First-principles data

At the vdW-DF-C09 level, CuNiGe3O8 (Cm) (remark: another spin order may be lower) shows a total spin moment of 1.97 μB per formula unit.
According to r²SCAN, triclinic MnVS₃ (#2) has a total spin moment of 0.00 μB per formula unit.
At the r²SCAN level, monoclinic Ca₂Pt₂Ge (#15) shows a total spin moment of 0.00 μB per formula unit.
At the AM05 level, orthorhombic Ti₆Nb₃FeCo₂ (#65) (remark: another spin order may be lower) shows a total spin moment of 0.75 μB per formula unit.
According to r²SCAN, orthorhombic K₂Na₃LiNi₂O₄ (#21) (remark: another spin order may be lower) has a total spin moment of 2.00 μB per formula unit.
At the r²SCAN level, hexagonal PuRu₂ (#194) (remark: doubtful; another spin order may be lower) shows a total spin moment of 3.70 μB per formula unit.
At the r2SCAN+D4 level, monoclinic NH₂Cl₃ (#11) shows a total spin moment of 0.00 μB per formula unit.
At the r²SCAN level, La2Co2AlC (Immm) shows a total spin moment of 0.00 μB per formula unit.